| crystal | symmetry | theory | result |
|---|---|---|---|
| CsRb2Na3P2 | R-3m | DFT (PBEsol) | volume of the conventional unit cell (hexagonal axes) 840.6 Å³; number of formula units Z 3 |
| Mg2AsH | P21/m, monoclinic | DFT (r2SCAN) | volume of the conventional unit cell (8 atoms) 169.0 Å³ |